Q: What does r²SCAN give for Sc4HfRu (P4/mmm, tetragonal)?
A: The colour CIELAB (L*) is 73, the colour CIELAB (a*) is 5, the colour CIELAB (b*) is 0.00 and the colour CIELAB (C*) is 5.